We ran PBEsol on HgCdSeTe (I212121) and found that its lowest optical-branch frequency at the BZ center (negative for an imaginary mode) is 22.24 cm⁻¹, its mean linear thermal expansivity at 300 K is 3.589 ppm/°C, its mode-averaged Grüneisen parameter at T = 300 K is 0.386, its molar heat capacity at constant pressure and 300 K is 97.36 J/(mol K) and its S at 298.15 K is 195.56 J/(mol K).
When CoAs2 (P21/c) is calculated with PET-OMAD-S (machine-learned potential), the lowest optical-branch frequency at the BZ center (negative for an imaginary mode) is 92.52 cm⁻¹, the mean linear thermal expansivity at 300 K is 8.320 ppm/°C, the mode-averaged Grüneisen parameter at T = 300 K is 1.331, the molar heat capacity at constant pressure and 300 K is 68.94 J/(mol K) and the S at 298.15 K is 81.33 J/(mol K). When CoAs2 (P21/c) is measured, the standard entropy is 92.9 J/(mol K) (298 K).
We ran PBEsol on ordered Hf0.75Zr0.25C (Pmmm, no. 47) and found that its lowest optical-branch frequency at the BZ center (negative for an imaginary mode) is 134.0 cm⁻¹, its mean linear thermal expansivity at 300 K is 5.300 ppm/°C, its mode-averaged Grüneisen parameter at T = 300 K is 1.573, its molar heat capacity at constant pressure and 300 K is 37.90 J/(mol K) and its S at 298.15 K is 37.54 J/(mol K).
When BeCd2S3 (beryllium cadmium sulfide) (I-4m2, no. 119) is calculated with r²SCAN, the lowest optical-branch frequency at the BZ center (negative for an imaginary mode) is 46.14 cm⁻¹, the mean linear thermal expansivity at 300 K is 5.756 ppm/°C, the mode-averaged Grüneisen parameter at T = 300 K is 0.702, the molar heat capacity at constant pressure and 300 K is 132.60 J/(mol K) and the S at 298.15 K is 177.24 J/(mol K).
We ran PBEsol on ordered In0.25Al0.75Sb (P-4m2, no. 115) and found that its lowest optical-branch frequency at the BZ center (negative for an imaginary mode) is 41.39 cm⁻¹, its mean linear thermal expansivity at 300 K is 4.270 ppm/°C, its mode-averaged Grüneisen parameter at T = 300 K is 0.518, its molar heat capacity at constant pressure and 300 K is 46.42 J/(mol K) and its S at 298.15 K is 72.06 J/(mol K).